Calculated properties

In3Al2AsSb4 (C2) / r²SCAN / median energy of the optical transitions 3.498 eV
Y2Sc2InN5 (Immm) / HSE / median energy of the optical transitions 6.137 eV
Sc2In2As3F3 (C2), in the unit cell of Sc2In2P3F3 / GGA-PBEsol / median energy of the optical transitions 2.237 eV
LiCu3ZrTe4 (P-43m), +2.4% shear, axes [001] and [110] / GGA-PBEsol / median energy of the optical transitions 3.670 eV / energy relative to the unstrained cell 0.647 meV/atom / shear stress 0.339 GPa
zinc indate (Cmcm) / r²SCAN / median energy of the optical transitions 7.842 eV
AlGaTe3 (Imm2), 1 + 1 superlattice / PBE0 / median energy of the optical transitions 6.003 eV
K6OSe2 (P-3m1) / LAK / median energy of the optical transitions 6.158 eV
K2Ti2O5 (C2/m) / r²SCAN / median energy of the optical transitions 7.834 eV